Computed values

With r²SCAN+rVV10, we obtain for cubic La3RuBr3 (I4132, No. 214) a ħω_p of 1.27 eV, a r.m.s. Fermi speed of 1.82 ×10⁵ m/s and a ρ_0λ product of 58.1 ×10⁻¹⁶ Ω m². With r²SCAN+rVV10, we obtain for CoCrSe4 (P2/m) a ħω_p of 3.51 eV, a r.m.s. Fermi speed of 4.01 ×10⁵ m/s, a ρ_0λ product of 17.1 ×10⁻¹⁶ Ω m², a minimum plasma energy ħω_p of 2.67 eV, a Drude plasma energy (maximum over directions) of 4.27 eV and an electrical resistivity times electron mean free path (ρ·λ) for transport along the best axis of 11.8 ×10⁻¹⁶ Ω m². Calculations on tetragonal CaYCu4Si4 (P4/mmm, No. 123) with r2SCAN yield a ħω_p of 5.01 eV, a r.m.s. Fermi speed of 7.96 ×10⁵ m/s, a ρ_0λ product of 16.1 ×10⁻¹⁶ Ω m², a minimum plasma energy ħω_p of 4.78 eV, a Drude plasma energy (maximum over directions) of 5.12 eV and an electrical resistivity times electron mean free path (ρ·λ) for transport along the best axis of 15.7 ×10⁻¹⁶ Ω m². Calculations on CaNi4Cu (F-43m) with r2SCAN yield a ħω_p of 3.59 eV, a r.m.s. Fermi speed of 3.06 ×10⁵ m/s, a ρ_0λ product of 12.8 ×10⁻¹⁶ Ω m² and a current spin polarisation P of -4 %. Calculations on rhombohedral FePdPt2 (R3m, No. 160) with r2SCAN yield a ħω_p of 6.52 eV, a r.m.s. Fermi speed of 5.49 ×10⁵ m/s, a ρ_0λ product of 7.34 ×10⁻¹⁶ Ω m², a minimum plasma energy ħω_p of 4.01 eV, a Drude plasma energy (maximum over directions) of 7.47 eV and an electrical resistivity times electron mean free path (ρ·λ) for transport along the best axis of 5.68 ×10⁻¹⁶ Ω m². Calculations on tetragonal Hf2RhZn (P4/mmm, No. 123) with r2SCAN yield a ħω_p of 4.32 eV, a r.m.s. Fermi speed of 4.44 ×10⁵ m/s, a ρ_0λ product of 12.6 ×10⁻¹⁶ Ω m², a minimum plasma energy ħω_p of 3.96 eV, a Drude plasma energy (maximum over directions) of 4.97 eV and an electrical resistivity times electron mean free path (ρ·λ) for transport along the best axis of 9.71 ×10⁻¹⁶ Ω m². With r2SCAN, we obtain for monoclinic Ni7In2GaAs2 (C2/m, No. 12) a ħω_p of 3.33 eV, a r.m.s. Fermi speed of 4.08 ×10⁵ m/s, a ρ_0λ product of 20.1 ×10⁻¹⁶ Ω m², a minimum plasma energy ħω_p of 2.70 eV, a Drude plasma energy (maximum over directions) of 3.61 eV and an electrical resistivity times electron mean free path (ρ·λ) for transport along the best axis of 17.2 ×10⁻¹⁶ Ω m². With r2SCAN, we obtain for monoclinic ScTiTa2C4 (P2/m, No. 10) a ħω_p of 5.29 eV, a r.m.s. Fermi speed of 7.78 ×10⁵ m/s, a ρ_0λ product of 13.8 ×10⁻¹⁶ Ω m², a minimum plasma energy ħω_p of 5.22 eV, a Drude plasma energy (maximum over directions) of 5.37 eV and an electrical resistivity times electron mean free path (ρ·λ) for transport along the best axis of 13.4 ×10⁻¹⁶ Ω m². With r2SCAN, we obtain for Zr6InSn (P-6m2) a ħω_p of 2.57 eV, a r.m.s. Fermi speed of 3.28 ×10⁵ m/s, a ρ_0λ product of 25.8 ×10⁻¹⁶ Ω m², a minimum plasma energy ħω_p of 1.96 eV, a Drude plasma energy (maximum over directions) of 3.49 eV and an electrical resistivity times electron mean free path (ρ·λ) for transport along the best axis of 14.0 ×10⁻¹⁶ Ω m². Calculations on Ba2AgRhO6 (I4/m) with r2SCAN yield a ħω_p of 2.35 eV, a r.m.s. Fermi speed of 3.92 ×10⁵ m/s, a ρ_0λ product of 36.8 ×10⁻¹⁶ Ω m², a minimum plasma energy ħω_p of 0.57 eV, a Drude plasma energy (maximum over directions) of 2.85 eV and an electrical resistivity times electron mean free path (ρ·λ) for transport along the best axis of 25.2 ×10⁻¹⁶ Ω m². Calculations on hexagonal ScMn3B2 (P6/mmm, No. 191) with r2SCAN yield a ħω_p of 3.77 eV, a r.m.s. Fermi speed of 3.71 ×10⁵ m/s, a ρ_0λ product of 14.1 ×10⁻¹⁶ Ω m², a minimum plasma energy ħω_p of 2.77 eV, a Drude plasma energy (maximum over directions) of 5.24 eV and an electrical resistivity times electron mean free path (ρ·λ) for transport along the best axis of 8.19 ×10⁻¹⁶ Ω m². Calculations on monoclinic Hf4Pd3Pt (Pm, No. 6) with r2SCAN yield a ħω_p of 2.93 eV, a r.m.s. Fermi speed of 3.07 ×10⁵ m/s, a ρ_0λ product of 19.0 ×10⁻¹⁶ Ω m², a minimum plasma energy ħω_p of 2.85 eV, a Drude plasma energy (maximum over directions) of 2.96 eV and an electrical resistivity times electron mean free path (ρ·λ) for transport along the best axis of 18.8 ×10⁻¹⁶ Ω m². Calculations on monoclinic Ba3InBi (C2/m, No. 12) with r²SCAN+rVV10 yield a ħω_p of 1.63 eV, a r.m.s. Fermi speed of 2.23 ×10⁵ m/s, a ρ_0λ product of 43.9 ×10⁻¹⁶ Ω m², a minimum plasma energy ħω_p of 1.49 eV, a Drude plasma energy (maximum over directions) of 1.74 eV and an electrical resistivity times electron mean free path (ρ·λ) for transport along the best axis of 41.4 ×10⁻¹⁶ Ω m². With r2SCAN, we obtain for cubic Tl3O4 (Fd-3m, No. 227) a ħω_p of 3.02 eV, a r.m.s. Fermi speed of 4.72 ×10⁵ m/s and a ρ_0λ product of 26.9 ×10⁻¹⁶ Ω m². With r2SCAN, we obtain for β-Pt2Si a ħω_p of 3.95 eV, a r.m.s. Fermi speed of 6.98 ×10⁵ m/s, a ρ_0λ product of 22.5 ×10⁻¹⁶ Ω m², a minimum plasma energy ħω_p of 3.62 eV, a Drude plasma energy (maximum over directions) of 4.54 eV and an electrical resistivity times electron mean free path (ρ·λ) for transport along the best axis of 16.7 ×10⁻¹⁶ Ω m². Calculations on monoclinic MgPd6Ag3 (P21/m, No. 11) with r2SCAN yield a ħω_p of 4.64 eV, a r.m.s. Fermi speed of 5.25 ×10⁵ m/s, a ρ_0λ product of 13.5 ×10⁻¹⁶ Ω m², a minimum plasma energy ħω_p of 4.19 eV, a Drude plasma energy (maximum over directions) of 4.97 eV and an electrical resistivity times electron mean free path (ρ·λ) for transport along the best axis of 11.8 ×10⁻¹⁶ Ω m². Calculations on tetragonal YScP (I4/mmm, No. 139) with r2SCAN yield a ħω_p of 2.98 eV, a r.m.s. Fermi speed of 2.63 ×10⁵ m/s, a ρ_0λ product of 16.6 ×10⁻¹⁶ Ω m², a minimum plasma energy ħω_p of 2.40 eV, a Drude plasma energy (maximum over directions) of 3.24 eV and an electrical resistivity times electron mean free path (ρ·λ) for transport along the best axis of 14.7 ×10⁻¹⁶ Ω m². Calculations on monoclinic CaEu2ReO6 (P21/c, No. 14) with r2SCAN yield a ħω_p of 0.68 eV, a r.m.s. Fermi speed of 0.68 ×10⁵ m/s, a ρ_0λ product of 79.4 ×10⁻¹⁶ Ω m², a minimum plasma energy ħω_p of 0.43 eV, a Drude plasma energy (maximum over directions) of 0.88 eV and an electrical resistivity times electron mean free path (ρ·λ) for transport along the best axis of 49.5 ×10⁻¹⁶ Ω m². With r2SCAN, we obtain for rhombohedral Mg2Al3 (R-3m, No. 166) a ħω_p of 8.72 eV, a r.m.s. Fermi speed of 12.2 ×10⁵ m/s, a ρ_0λ product of 8.38 ×10⁻¹⁶ Ω m², a minimum plasma energy ħω_p of 8.63 eV, a Drude plasma energy (maximum over directions) of 8.77 eV and an electrical resistivity times electron mean free path (ρ·λ) for transport along the best axis of 8.36 ×10⁻¹⁶ Ω m². Calculations on tetragonal ScV4Mn5 (P4/mmm, No. 123) with r2SCAN yield a ħω_p of 4.05 eV, a r.m.s. Fermi speed of 3.35 ×10⁵ m/s, a ρ_0λ product of 13.4 ×10⁻¹⁶ Ω m², a minimum plasma energy ħω_p of 2.19 eV, a Drude plasma energy (maximum over directions) of 4.71 eV and an electrical resistivity times electron mean free path (ρ·λ) for transport along the best axis of 10.0 ×10⁻¹⁶ Ω m². With r²SCAN+rVV10, we obtain for monoclinic ordered MnTe0.5Se1.5 (Pm, No. 6) a ħω_p of 3.00 eV, a r.m.s. Fermi speed of 4.78 ×10⁵ m/s, a ρ_0λ product of 27.6 ×10⁻¹⁶ Ω m², a minimum plasma energy ħω_p of 2.85 eV, a Drude plasma energy (maximum over directions) of 3.12 eV and an electrical resistivity times electron mean free path (ρ·λ) for transport along the best axis of 25.7 ×10⁻¹⁶ Ω m². With r2SCAN, we obtain for V6MnIn (Pm-3) a ħω_p of 2.78 eV, a r.m.s. Fermi speed of 2.67 ×10⁵ m/s, a ρ_0λ product of 18.3 ×10⁻¹⁶ Ω m² and a current spin polarisation P of -11 %. Calculations on rhombohedral Ta4C3 (R3m, No. 160) with r2SCAN yield a ħω_p of 2.05 eV, a r.m.s. Fermi speed of 3.26 ×10⁵ m/s, a ρ_0λ product of 41.2 ×10⁻¹⁶ Ω m², a minimum plasma energy ħω_p of 1.79 eV, a Drude plasma energy (maximum over directions) of 2.16 eV and an electrical resistivity times electron mean free path (ρ·λ) for transport along the best axis of 35.6 ×10⁻¹⁶ Ω m². Calculations on Cu2AuZn (P4/mmm) with r2SCAN yield a ħω_p of 8.55 eV, a r.m.s. Fermi speed of 11.6 ×10⁵ m/s, a ρ_0λ product of 8.00 ×10⁻¹⁶ Ω m², a minimum plasma energy ħω_p of 8.16 eV, a Drude plasma energy (maximum over directions) of 8.74 eV and an electrical resistivity times electron mean free path (ρ·λ) for transport along the best axis of 7.85 ×10⁻¹⁶ Ω m². Calculations on tetragonal SrIn6Ga2 (P4/mmm, No. 123) with r2SCAN yield a ħω_p of 5.84 eV, a r.m.s. Fermi speed of 9.14 ×10⁵ m/s, a ρ_0λ product of 14.0 ×10⁻¹⁶ Ω m², a minimum plasma energy ħω_p of 5.10 eV, a Drude plasma energy (maximum over directions) of 6.18 eV and an electrical resistivity times electron mean free path (ρ·λ) for transport along the best axis of 12.6 ×10⁻¹⁶ Ω m². With r2SCAN, we obtain for tetragonal LaRhPN (P4/nmm, No. 129) a ħω_p of 2.69 eV, a r.m.s. Fermi speed of 3.14 ×10⁵ m/s, a ρ_0λ product of 23.3 ×10⁻¹⁶ Ω m², a minimum plasma energy ħω_p of 2.38 eV, a Drude plasma energy (maximum over directions) of 3.23 eV and an electrical resistivity times electron mean free path (ρ·λ) for transport along the best axis of 15.8 ×10⁻¹⁶ Ω m². Calculations on tetragonal Ta5Nb4W (P4/mmm, No. 123) with r2SCAN yield a ħω_p of 7.56 eV, a r.m.s. Fermi speed of 5.67 ×10⁵ m/s, a ρ_0λ product of 5.17 ×10⁻¹⁶ Ω m², a minimum plasma energy ħω_p of 6.14 eV, a Drude plasma energy (maximum over directions) of 8.18 eV and an electrical resistivity times electron mean free path (ρ·λ) for transport along the best axis of 4.37 ×10⁻¹⁶ Ω m². Calculations on tetragonal ScAl3 (I4/mmm, No. 139) with r2SCAN yield a ħω_p of 4.77 eV, a r.m.s. Fermi speed of 6.00 ×10⁵ m/s, a ρ_0λ product of 13.6 ×10⁻¹⁶ Ω m², a minimum plasma energy ħω_p of 4.57 eV, a Drude plasma energy (maximum over directions) of 4.87 eV and an electrical resistivity times electron mean free path (ρ·λ) for transport along the best axis of 13.0 ×10⁻¹⁶ Ω m². Calculations on Sc4C (P-3m1) with r2SCAN yield a ħω_p of 2.20 eV, a r.m.s. Fermi speed of 2.55 ×10⁵ m/s, a ρ_0λ product of 27.6 ×10⁻¹⁶ Ω m², a minimum plasma energy ħω_p of 0.56 eV, a Drude plasma energy (maximum over directions) of 2.67 eV and an electrical resistivity times electron mean free path (ρ·λ) for transport along the best axis of 19.0 ×10⁻¹⁶ Ω m². Calculations on La4CoNi (P21/m) with r2SCAN yield a ħω_p of 2.17 eV, a r.m.s. Fermi speed of 2.51 ×10⁵ m/s, a ρ_0λ product of 28.4 ×10⁻¹⁶ Ω m², a minimum plasma energy ħω_p of 1.36 eV, a Drude plasma energy (maximum over directions) of 2.95 eV and an electrical resistivity times electron mean free path (ρ·λ) for transport along the best axis of 16.1 ×10⁻¹⁶ Ω m². With r2SCAN, we obtain for tetragonal MnRh5Al4 (P4/mmm, No. 123) a ħω_p of 4.00 eV, a r.m.s. Fermi speed of 7.27 ×10⁵ m/s, a ρ_0λ product of 24.2 ×10⁻¹⁶ Ω m², a minimum plasma energy ħω_p of 3.52 eV, a Drude plasma energy (maximum over directions) of 4.22 eV and an electrical resistivity times electron mean free path (ρ·λ) for transport along the best axis of 21.8 ×10⁻¹⁶ Ω m². With r²SCAN+rVV10, we obtain for tetragonal La5P4O (I4, No. 79) a ħω_p of 2.61 eV, a r.m.s. Fermi speed of 5.36 ×10⁵ m/s, a ρ_0λ product of 39.8 ×10⁻¹⁶ Ω m², a minimum plasma energy ħω_p of 2.38 eV, a Drude plasma energy (maximum over directions) of 3.01 eV and an electrical resistivity times electron mean free path (ρ·λ) for transport along the best axis of 31.0 ×10⁻¹⁶ Ω m².